Simulation summary

Task: estimate the r2SCAN+rVV10 result for a random solid solution of InGaSe (In content 37.5%) in #160.
Answer: mean nearest neighbour distances (In–In) 2.74 Å, mean nearest neighbour distances (In–Ga) 2.61 Å, mean nearest neighbour distances (In–Se) 2.64 Å, mean nearest neighbour distances (Ga–Ga) 2.46 Å and mean nearest neighbour distances (Ga–Se) 2.47 Å

Q: What does r²SCAN give for a random solid solution of (Co₀.₇₅Ir₀.₂₅)₂Al₉ in #14?
A: The mean nearest neighbour distances (Co–Al) is 2.45 Å and the mean nearest neighbour distances (Ir–Al) is 2.53 Å.